First-principles data

## In3AlF6 (Fmmm), electrons
r²SCAN + SOC results
thermoelectric power (TEP) at 300 K with doping of 1e+18 per cubic centimetre: -570 μV/K
thermoelectric power (TEP) at 300 K with doping of 1e+19 per cubic centimetre: -372 μV/K
thermoelectric power (TEP) at 300 K with doping of 1e+20 per cubic centimetre: -183 μV/K
thermoelectric power (TEP) at 300 K with doping of 1e+21 per cubic centimetre: -46 μV/K

## La2NiAs (No. 63)
r²SCAN+rVV10 results
real part of the dielectric constant at a wavelength of 633 nm: 5.2
imaginary part of the dielectric function at 633 nm: 11

## Cr2MnPd9 (No. 123)
DFT-r2SCAN results
resistivity–mean free path product along the worst axis: 13.5 ×10⁻¹⁶ Ω m²

## LuCu6In4GaO12 (No. 162)
DFT-r2SCAN results
formation energy per atom: -1.54 eV/atom

## Sc3Ir2Pt (P4/mmm)
DFT-r2SCAN results
remark: metallic, and in good metals electrons carry most of the heat
ratio of bulk to shear moduli (K/G): 2.56
longitudinal sound velocity: 4.70 km s⁻¹
shear wave velocity: 2.38 km s⁻¹
average sound speed v_avg: 2.67 km s⁻¹
θ_Debye: 309 K
κ_L,min: 0.80 W/m-K

## Ti2Ag (No. 139), -1% uniaxial strain along [100]
GAM results
average volume per atom: 17.7 Å3/atom

## ZnInGaTe2Se2 (C2)
r²SCAN+rVV10 results
shear modulus μ: 20.7 GPa
Young's modulus: 52.6 GPa
Poisson's ratio (μ): 0.27
density: 5.47 g/cc
bulk modulus (K): 37.8 GPa
A^U: 1.0

## (107)-oriented ZnGe3As2 surface (No. 119)
DFT-r2SCAN results
surface energy: 0.83 J m-2

## 1T-HfSe2 (P-3m1), -1.2% biaxial strain in the (0001) plane
r²SCAN+D3(BJ) results
lowest zone-center optical phonon frequency (negative if imaginary): 106.0 cm^-1
lattice thermal conductivity (κ_xx + κ_yy + κ_zz)/3 at 300 K: 9.605 W/m-K
κ_lat ⊥ c at 300 K: 13.47 W/m-K
directionally averaged lattice thermal conductivity at 300 K without isotope scattering: 9.723 W/m-K

## Ti2NbFe (No. 123)
DFT-r2SCAN results
Bader volume averaged over Ti sites: 11.1 Å³
Bader volume averaged over Nb sites: 21.8 Å³
Bader volume averaged over Fe sites: 17.6 Å³

## orthorhombic BiSbSe3, Bi self-interstitial (Bi_i), in the growth that favours it most
r²SCAN+rVV10 with HSE06 band edges results
remark: further charges may be stable
formation energy in the +1 charge state with the Fermi level at the valence band maximum: 0.98 eV

## Ru2Si (P-62m), on the lattice of Co2Si
DFT-r2SCAN results
lowest zone-center optical phonon frequency (negative if imaginary): 153.3 cm^-1

## NiRuGaAl (No. 216)
DFT-r2SCAN results
g(E_F): 0.42 per eV per atom

## Ag2GeTeO6 (No. 146)
DFT-r2SCAN results
band center of the strongest IR absorption: 514 cm^-1
IR intensity of the most intense mode: 2211 km/mol
infrared intensity sum: 5639 km/mol
ω_LO,max: 699 cm^-1

## K2Ti(IO3)6 (No. 148), at 300 K
DFT-r2SCAN results
size of cubic forces relative to harmonic forces in per cent for classical thermal motion: 16
percentage share of four-phonon interactions in the scattering of heat-conducting phonons: 9
percentage contribution of tunneling to thermal conductivity: 30

## Pa-3 PtAs2(100) on Pnma MoO3(100)
r²SCAN+rVV10 with HSE06 band edges results
valence-band edge of PtAs2 above that of MoO3: 2.33 eV